Simulation summary

GGA-PBEsol run on KAcCl₄ [R-3m] finished: average volume per atom = 30.7 A^3/atom
HSE06 run on MgScZn₄ [Pmmm] finished: ΔHf = -0.24 eV atom⁻¹